Simulation summary

## beta-silicon nitride, hydrogen–germanium defect pair (H(i)–Ge(Si))
r2SCAN results
E(+/-) - E_VBM: 2.32 eV

## cubic scandium oxide (Ia-3), nitrogen–nitrogen defect pair (N(O)–N(O))
PBE0 results
remark: the host may rearrange around N_O–N_O(+4)
E(4+/3+) - E_VBM: 1.17 eV